GGA-PBEsol run on NiAs-type NbS (P63/mmc), -0.75% uniaxial strain along [11-20] finished: density of states within about 0.2 eV of the Fermi level = 0.660 states/eV per atom, mean Fermi velocity = 5.220 10⁵ m/s, energy relative to the unstrained cell = 0.380 meV/atom, uniaxial stress, positive in tension = -1.195 GPa
r²SCAN + spin-orbit coupling run on NaYSiS4 (P21/m) finished: valence spin splitting = 0.00 meV, valence spin splitting coefficient α = 0.00 eV Å, conduction spin splitting = 0.00 meV, conduction spin splitting coefficient α = 0.00 eV Å